Simulation summary

Task: estimate the GFN1-xTB (tight binding) result for Ga2InP3 (Imm2).
Answer: volume of the conventional unit cell (Z = 2) 280.7 Å³ and volume per atom 23.39 Å³